First-principles data

Within HSE06 hybrid DFT, mercury cadmium sulfide (Hg3Cd2S5) in R3m is found to have a unit cell volume (hexagonal axes, 30 atoms) of 775.9 Å³ and a volume per atom of 25.86 Å³.

Within PET-OMat-S (machine-learned potential), nickel telluride (Ni5Te8) in P-3m1 is found to have a unit cell volume of 280.5 Å³, a number of formula units Z of 1 and a volume per atom of 21.58 Å³.

Within rev-vdW-DF2, In2CuAg in Pm is found to have a unit cell volume of 80.58 Å³ and a number of formula units Z of 1.

Within GGA-PBE, nickel phosphide (Ni4P) in P-421c is found to have a unit cell volume (10 atoms) of 112.1 Å³ and a volume per atom of 11.21 Å³.

Rb2CsKAg4Te4 in C2/m was studied in DFT-LDA, where its unit cell volume equals 765.7 Å³, its number of atoms in the cell equals 24 and its volume per atom equals 31.90 Å³.

Within r2SCAN+U, Na2VSiO4(CO3) in P21/m is found to have a unit cell volume (Z = 2) of 307.2 Å³.

Within GGA-PBE, Zr2CN in R-3m is found to have a unit cell volume (hexagonal axes) of 151.4 Å³ and a number of formula units Z of 3.

V12Si5O24 in C2 was studied in r2SCAN+U, where its unit cell volume (Z = 2) equals 837.2 Å³ and its volume per atom equals 10.21 Å³.